Computed values

| formula | space group | system | method | mean lattice thermal conductivity in r2SCAN at 300 K [W/(m K)] | lattice thermal conductivity in its worst direction at 300 K by the Boltzmann equation in r2SCAN [W/(m K)] | ratio of the best direction's lattice thermal conductivity to the worst's at 300 K by the Boltzmann equation in r2SCAN | mean width of the phonons, as a share of their frequency, at 300 K by the Boltzmann equation in r2SCAN [%] | share of the lattice thermal conductivity that is tunnelling between modes at 300 K by the Boltzmann equation in r2SCAN [%] |
|---|---|---|---|---|---|---|---|---|
| orthorhombic Cd₂OS | Pna2₁ | temperature: 300 | Boltzmann equation in r²SCAN | 3.83 | 3.60 | 1.19 | 1.34 | 3.33 |
| trigonal CaTiTeO₆ | P312 | temperature: 300 | Boltzmann equation in r²SCAN | 7.1 | 4.37 | 1.92 | 1.73 | 3.17 |